According to r²SCAN, MgTiAl2 [P4/mmm] has a stiffness coefficient c11 of 175 GPa, a stiffness coefficient c12 of 33.2 GPa, a stiffness coefficient c13 of 53.3 GPa, a stiffness coefficient c33 of 165 GPa, a stiffness coefficient c44 of 88.8 GPa and a stiffness coefficient c66 of 84.7 GPa.